Crystal & Space group & Theory & Result \\
\hline
ordered Mg$_{0.4}$Zn$_{0.6}$S$_{0.6}$Se$_{0.4}$ & Cm, monoclinic & r2SCAN+D4 & volume of the unit cell (20 atoms) 435.5 Å³ \\
Sc$_{2}$VPd$_{9}$ & P4/mmm, tetragonal & DFT-r2SCAN & cell volume (Z = 1) 183.4 Å³ \\
Ca$_{2}$Zn$_{3}$STe$_{4}$ & R3m, rhombohedral & r2SCAN-L & volume of the conventional unit cell (hexagonal axes, Z = 3) 950.9 Å³ \\
TiV$_{2}$TaC$_{4}$ & R3m, rhombohedral & r2SCAN+SOC & unit cell volume (hexagonal axes, Z = 3) 234.8 Å³ \\
NbVW & P3m1, trigonal & TM & unit-cell volume 46.88 Å³; number of formula units Z 1 \\
SrCu$_{2}$GeS$_{3}$Se & P1, triclinic & PET-OMat-S+D3(BJ) (machine-learned potential) & unit cell volume (8 atoms) 166.7 Å³ \\
ZnWO$_{4}$ & C2, monoclinic & DFT-PBEsol & volume of the conventional unit cell 548.6 Å³; number of formula units Z 8 \\
ordered In$_{0.375}$Ga$_{0.125}$Al$_{0.5}$Sb$_{0.125}$As$_{0.875}$ & Pm, monoclinic & MACE-MPA-0 (machine-learned potential) & unit-cell volume 421.4 Å³; number of atoms in the cell 16 \\
LiCaF$_{3}$ & Pm$\bar{3}$m, cubic & DFT-r2SCAN & volume of the unit cell (5 atoms) 50.45 Å³; volume per atom 10.09 Å³ \\
SnC$_{11}$ & P$\bar{6}$m2, hexagonal & GFN1-xTB (tight binding) & unit cell volume 133.1 Å³; number of atoms in the cell 12; volume per atom 11.10 Å³ \\
Ti$_{4}$MnPd$_{3}$ & P4/mmm, tetragonal & DFT-PBEsol & unit cell volume (8 atoms) 115.9 Å³ \\
ZnAlNO & Pmc2$_{1}$, orthorhombic & vdW-DF3-opt1 & unit cell volume 88.85 Å³; number of atoms in the cell 8; volume per atom 11.11 Å³ \\